Calculations on La2Au3In [Fmmm] with DFT (r2SCAN) yield a density of states at the Fermi level of 0.67 per eV per atom.
With DFT (r2SCAN), we obtain for the Li-Cd-Al compound Li₄CdAl₃ [P4̄m2] a density of states at the Fermi level of 0.18 per eV per atom.
With DFT (r2SCAN), we obtain for SrLaGe₂ (strontium lanthanum germanide) [Pmc2₁] a density of states at the Fermi level of 0.50 per eV per atom.
Calculations on the Sr-La-Mg compound SrLaMg₂ [P4/mmm] with DFT (r2SCAN) yield a density of states at the Fermi level of 0.67 per eV per atom.
Calculations on ZrTa₂AlC₂ (zirconium tantalum aluminum carbide) [P6₃/mmc] with DFT (r2SCAN) yield a density of states at the Fermi level of 0.24 per eV per atom.
With DFT (r2SCAN), we obtain for Sr2NiRh3Ga4 [P-4m2] a density of states at the Fermi level of 0.40 per eV per atom.
Calculations on TaRhSi (tantalum rhodium silicide) [Pnma] with DFT (r2SCAN) yield a density of states at the Fermi level of 0.17 per eV per atom.
Calculations on the Sr-La-Au compound SrLaAu₂ [P4/mmm] with DFT (r2SCAN) yield a density of states at the Fermi level of 0.78 per eV per atom.
Calculations on the Cr-Co-Al compound CrCoAl₁₂ [Amm2] with DFT (r2SCAN) yield a density of states at the Fermi level of 0.22 per eV per atom.
With DFT (r2SCAN), we obtain for the Mg-Ir-Ag compound Mg₈IrAg₂ [C2/m] a density of states at the Fermi level of 0.34 per eV per atom.
With DFT (r2SCAN), we obtain for Y₆GaP₂Se₃ [C2/m] a density of states at the Fermi level of 0.27 per eV per atom.
With DFT (r2SCAN), we obtain for Sc6Ni5Ir [Cmmm] a density of states at the Fermi level of 0.63 per eV per atom.
With DFT (r2SCAN), we obtain for Cs₂PaO₄ (cesium protactinium oxide) [I4/mmm] a density of states at the Fermi level of 0.24 per eV per atom.
With r²SCAN+rVV10, we obtain for BiPd₂Te₂ (bismuth palladium telluride) [P6₃/mmc] a density of states at the Fermi level of 0.48 per eV per atom.
Calculations on ZrRu4Sn3 [I4/mmm] with DFT (r2SCAN) yield a density of states at the Fermi level of 0.23 per eV per atom.
Calculations on Ca₂Zn₄AlSi₃ (calcium zinc aluminum silicide) [P4̄m2] with DFT (r2SCAN) yield a density of states at the Fermi level of 0.19 per eV per atom.
Calculations on Ca₅Au₂Sb (calcium gold antimonide) [I4/mcm] with DFT (r2SCAN) yield a density of states at the Fermi level of 0.48 per eV per atom.
Calculations on the Mn-Rh-Pt compound MnRhPt₂ [P4/mmm] with DFT (r2SCAN) yield a density of states at the Fermi level of 0.76 per eV per atom.
With DFT (r2SCAN), we obtain for the La-Au-Zn compound LaAu₃Zn₉ [C2/m] a density of states at the Fermi level of 0.40 per eV per atom.
Calculations on the Hf-Zr-Ta-Fe compound Hf₂ZrTaFe₈ [P3m1] with DFT (r2SCAN) yield a density of states at the Fermi level of 0.58 per eV per atom.
With DFT (r2SCAN), we obtain for the Y-Ir-Cu compound Y₄IrCu₃ [Pmm2] a density of states at the Fermi level of 0.65 per eV per atom.
With DFT (r2SCAN), we obtain for Ce₃NiSiS₇ [P6₃] a density of states at the Fermi level of 0.39 per eV per atom.
Calculations on the Y-Sc-Mg-Zn compound YScMg₄Zn₂ [P4̄m2] with DFT (r2SCAN) yield a density of states at the Fermi level of 0.39 per eV per atom.
With DFT (r2SCAN), we obtain for the Ni-Au-In compound Ni₂AuIn [I4̄m2] a density of states at the Fermi level of 0.50 per eV per atom.
Calculations on the Mg-Hf compound MgHf₈ [I4/mmm] with DFT (r2SCAN) yield a density of states at the Fermi level of 0.74 per eV per atom.
Calculations on V4Ru5Ga [P4/mmm] with DFT (r2SCAN) yield a density of states at the Fermi level of 0.81 per eV per atom.
Calculations on the V-Mo-Al compound V₆MoAl [Amm2] with DFT (r2SCAN) yield a density of states at the Fermi level of 1.16 per eV per atom.
Calculations on the Sr-Rh-Pd-In compound Sr₂RhPdIn₄ [Amm2] with DFT (r2SCAN) yield a density of states at the Fermi level of 0.43 per eV per atom.
Calculations on the Mg-Ta-Al compound Mg₁₆TaAl₁₂ [I4̄3m] with DFT (r2SCAN) yield a density of states at the Fermi level of 0.47 per eV per atom.
With DFT (r2SCAN), we obtain for Y₁₀Ge₃Te₃ [P6̄2m] a density of states at the Fermi level of 0.54 per eV per atom.
With DFT (r2SCAN), we obtain for LaMg3Al8 [P3m1] a density of states at the Fermi level of 0.34 per eV per atom.
With DFT (r2SCAN), we obtain for Ca₃Au₈Ge₃ (calcium gold germanide) [C2/m] a density of states at the Fermi level of 0.36 per eV per atom.